Computed values

r2SCAN with HSE06 band edges run on anhydrite (calcium sulfate) (Cmcm), Cl at the O position, site 8g at 0.17 0.51 0.25, in the growth that favours it most finished: E_form (EF at midgap) = 2.72 eV
r2SCAN with HSE06 band edges run on BeSiAsP (Cc), Li at the Be position, in the growth that favours it most finished: E_form (EF at midgap) = 0.94 eV
r2SCAN with HSE06 band edges run on arsenopyrite-type RuSbTe, missing Ru atom, in the growth that favours it most (remark: further charges may be stable) finished: E_form (EF at midgap) = 2.03 eV
r2SCAN with HSE06 band edges run on Zn₂TaN₃ (Cmc2₁), missing Ta atom, in equilibrium with the phases into which the crystal would decompose (remark: further charges may be stable) finished: E_form (EF at midgap) = 5.05 eV